Formula, Symmetry, System, Method, Remark, Result
Ga12AuCa2, No. 123, -, r²SCAN, -, resistivity times mean free path along worst axis 109 ×10⁻¹⁶ Ω m²
MgSb2Se4, C2/m, -, r²SCAN with spin–orbit coupling, "The undoped crystal's own electrons and holes change the coefficient by 10 μV/K or more up to 10¹⁸ per cm³ at 900 K, and the second set's often at heavier doping and lower temperature too. Those values hang on the gap, and on giving electrons and holes the same relaxation time. r2SCAN usually makes a gap too narrow. HSE06 gives these bands a gap of 1.21 eV", "undoped Seebeck coefficient (best conducting, 600 K) -721 μV/K; undoped Seebeck coefficient (best conducting, 900 K) -485 μV/K; undoped Seebeck coefficient (second, 600 K) -98 μV/K; undoped Seebeck coefficient (second, 900 K) -61 μV/K; undoped Seebeck coefficient (third, 600 K) 188 μV/K; undoped Seebeck coefficient (third, 900 K) 146 μV/K"
Na2PdO6H6, No. 147, -, r²SCAN with spin–orbit coupling, -, r2SCAN gap with the coupling 2.46 eV
SnCdCu2STe3, No. 8, at a pressure of 2 GPa, GGA-PBEsol, -, lowest optical phonon at the zone centre (negative if imaginary) 39.85 cm⁻¹